First-principles data

r²SCAN predicts that the 155Gd nuclear gamma resonance (NGR) spectrum of Gd2Pt3InGa4 in Cmc2_1, #36 has a mean isomer shift against a source in SmPd3 of 0.48 mm/s.